Formula; Symmetry; Case; Functional; Result
Fe2CoNi2; R-3m; -; r²SCAN+rVV10; "density of electronic states g(E) within roughly 0.2 eV on either side of the Fermi level 0.824 states/eV per atom; spin polarization P close to the Fermi level -67.31 %; maximum local spin moment 2.899 μB"
iron(III) phosphite; P6₃/m; at T = 600 K; r²SCAN+U; median speed of the phonons responsible for heat conduction along the hardest heat-flow direction 1.6 km/s